We ran r2SCAN on MnNiTe (space group F-43m, no. 216) and found that its sunlight absorbed by an opaque piece is 55 %, its daylight through a 10 nm film is 24 % and its mean interband ε2 from 800 to 2500 nm is 4.7.

When S_{O} in CrVO4-type InO4P (space group Cmcm, no. 63) (8g position, fractional coordinates 0.24, 0.47, 0.25, growth environment where the defect forms most readily) is calculated with r2SCAN with HSE06 band edges, the formation energy with Fermi level in mid gap is 1.28 eV.

We ran PBEsol on NbGaF6 (space group P312) and found that its formation energy is -2.75 eV per atom.

When B4Ir5Ru (space group C2/m, no. 12) is calculated with r2SCAN, the states at the Fermi level is 0.29 per eV per atom.

When GaSF (space group R3m) (at 6 GPa) is calculated with PET-OMAD-S+D3(BJ) (machine-learned potential), the volume is 16.3 Å³ per atom.

When Cl6CuU (space group C2/m, no. 12) is calculated with r2SCAN+U+rVV10, the mean Bader charge (Cu) is 0.73 e, the mean Bader charge (U) is 2.48 e and the mean Bader charge (Cl) is -0.54 e.

When Cl_{i} in AcCl3 (space group P63/m, no. 176) (defect formation energy minimized over growth conditions) is calculated with r2SCAN+rVV10 with HSE06 band edges (remark: further charges may be stable), the formation energy with Fermi level in mid gap is 2.40 eV.

We ran r2SCAN on Ru-99 Mossbauer data on GaRu2Sc2 (space group P4/mbm, no. 127) and found that its isomer shift against Ru metal (Ru) is -0.13 mm/s, its quadrupole coupling (Ru) is 0.57 mm/s, its field gradient Vzz (Ru) is 7.39 ×10²¹ V/m² and its field gradient's asymmetry (Ru) is 0.55.

We ran HSE06 on LaSi (space group Pnma, no. 62) (fixed ZrSi cell) and found that its density of states within about 0.2 eV of the Fermi level is 0.545 states/eV per atom.

We ran HSE06 on Si7Sn3 (space group I-4m2, no. 119) (uniaxial strain ε = +3% along [110]) and found that its theoretical band gap is 0.00 eV.

We ran HSE06 on Al on Si's site next to Ga on Si's site in alpha-quartz SiO2 (space group P3221) (remark: the host may rearrange around Al_Si–Ga_Si(+1)) and found that its transition level above valence band (+1/0) is 0.35 eV and its transition level below conduction band (+1/0) is 7.44 eV.

When GeMg2O6Sn3 (space group Cm, no. 8) is calculated with HSE06 (remark: doubtful), the electron effective mass is 0.52 electron masses.

We ran r2SCAN on HgIrO8P2 (space group C2/m, no. 12) and found that its site moments (Ir) is 0.42 μB.

We ran r2SCAN+rVV10 on TlCuF2 (space group P21/m) and found that its electron effective mass is 0.99 electron masses.

When AgGaTe2 (space group R3m, no. 160) (300 K) is calculated with r2SCAN+rVV10, the frequency below which heat is carried in 100 nm grains (50%) is 44 cm-1 and the frequency below which heat is carried in 100 nm grains (90%) is 87 cm-1.

When Fe3Ga (space group I4/mmm, no. 139) is calculated with r2SCAN, the interband ε2 (3 eV) is 16 and the interband ε2 (5 eV) is 6.3.